First-principles data

[r²SCAN+rVV10] amorphous Si59Li30B11 oxide (remark: a learned potential made the glass): vibrational entropy at 300 K = 1.73 k_B per atom, phonon zero-point energy = 101 meV atom⁻¹
[r2SCAN] tetragonal YNbGe (space group No. 139): convex hull distance ΔE_hull = 31 meV atom⁻¹, atomisation energy per atom = 5.53 eV per atom, density of states at the Fermi energy = 0.57 per eV per atom, bare electronic specific heat coefficient γ = 4.05 mJ/(mol K²), crystal density = 6.67 g cm⁻³
[r2SCAN] SrY5In6 (space group Immm): convex hull distance ΔE_hull = 34 meV atom⁻¹, atomisation energy per atom = 3.64 eV per atom, density of states at the Fermi energy = 0.47 per eV per atom, bare electronic specific heat coefficient γ = 13.4 mJ/(mol K²), crystal density = 6.18 g cm⁻³
[r2SCAN] orthorhombic Sr2PdH4 (space group No. 62): lattice vibrational entropy at 50 K = 19.6 J/(mol K), lattice vibrational entropy at 100 K = 55.3 J/(mol K), lattice vibrational entropy at 200 K = 110.6 J/(mol K), lattice vibrational entropy at 298 K = 153.3 J/(mol K), lattice vibrational entropy at 600 K = 246.4 J/(mol K), lattice vibrational entropy at 1000 K = 326.2 J/(mol K)
[r²SCAN+rVV10] trigonal Mg5TeSe4 (space group No. 156): C_V,m at 50 K = 76 J/(mol K), C_V,m at 100 K = 145 J/(mol K), C_V,m at 200 K = 210 J/(mol K), C_V,m at 298 K = 230 J/(mol K), C_V,m at 600 K = 244 J/(mol K), C_V,m at 1000 K = 248 J/(mol K)
[PBEsol+DMFT] hexagonal Ni3ZnSi2 (space group No. 191): Sommerfeld coefficient γ = 8.514 mJ/(mol K²)
[r²SCAN+rVV10] Ba2PtP2 (space group C2/m): convex hull distance ΔE_hull = 77 meV atom⁻¹, atomisation energy per atom = 4.71 eV per atom, density of states at the Fermi energy = 0.40 per eV per atom, bare electronic specific heat coefficient γ = 4.65 mJ/(mol K²), crystal density = 6.69 g cm⁻³, DFT+SOC formation energy = -1.164 eV per atom
[r2SCAN] tetragonal Mg2SnGeP4 (space group No. 82): lattice vibrational entropy at 50 K = 19.2 J/(mol K), lattice vibrational entropy at 100 K = 61.6 J/(mol K), lattice vibrational entropy at 200 K = 145.6 J/(mol K), lattice vibrational entropy at 298 K = 211.2 J/(mol K), lattice vibrational entropy at 600 K = 341.6 J/(mol K), lattice vibrational entropy at 1000 K = 440.8 J/(mol K)
[PBEsol+DMFT] Hf6NiAs2 (space group P-62m), on the lattice of Ti6NiAs2: Sommerfeld coefficient γ = 13.995 mJ/(mol K²)
[r2SCAN] tetragonal Ta4NiP (space group No. 124): C_V,m at 50 K = 39.6 J/(mol K), C_V,m at 100 K = 89.4 J/(mol K), C_V,m at 200 K = 127.2 J/(mol K), C_V,m at 298 K = 138.6 J/(mol K), C_V,m at 600 K = 147.0 J/(mol K), C_V,m at 1000 K = 148.8 J/(mol K)
[r2SCAN] rhombohedral Sc2Mg2Ag3 (space group No. 166): convex hull distance ΔE_hull = 68 meV atom⁻¹, atomisation energy per atom = 3.03 eV per atom, density of states at the Fermi energy = 0.49 per eV per atom, bare electronic specific heat coefficient γ = 8.12 mJ/(mol K²), crystal density = 5.34 g cm⁻³
[r2SCAN] Ba3La4O9 (space group R3): lattice vibrational entropy at 50 K = 67 J/(mol K), lattice vibrational entropy at 100 K = 179 J/(mol K), lattice vibrational entropy at 200 K = 368 J/(mol K), lattice vibrational entropy at 298 K = 504 J/(mol K), lattice vibrational entropy at 600 K = 766 J/(mol K), lattice vibrational entropy at 1000 K = 966 J/(mol K)
[r²SCAN+DMFT at 600 K with a fixed double counting] hexagonal Ti3V2Ge3 (space group No. 193): proportion of states on the magnetic ions at the poorer edge of the DMFT band gap, defined as 0 if the gap is absent or set by a broad band = 0.00 %, electronic heat capacity coefficient by DMFT = 18.64 mJ/(mol K²)
[PBEsol+DMFT] tetragonal Co3Pt (space group No. 123): Sommerfeld coefficient γ = 71.44 mJ/(mol K²)
[r²SCAN+U] trigonal TlNiAtO6 (space group No. 149): convex hull distance ΔE_hull = 90 meV atom⁻¹, density of states at the Fermi energy = 0.12 per eV per atom, bare electronic specific heat coefficient γ = 2.61 mJ/(mol K²), crystal density = 8.23 g cm⁻³, DFT+SOC formation energy = -0.524 eV per atom
[r2SCAN] LuTa7O19 (space group P-6c2): lattice vibrational entropy at 50 K = 46 J/(mol K), lattice vibrational entropy at 100 K = 146 J/(mol K), lattice vibrational entropy at 200 K = 359 J/(mol K), lattice vibrational entropy at 298 K = 540 J/(mol K), lattice vibrational entropy at 600 K = 937 J/(mol K), lattice vibrational entropy at 1000 K = 1264 J/(mol K)